First-principles data

[r2SCAN+rVV10] Be8Ni5V3 (I4/mmm): unit cell volume = 302.7 Å³, number of atoms in the cell = 32
[GGA-PBEsol] In2NP (P3m1): volume of the conventional unit cell (Z = 1) = 80.19 Å³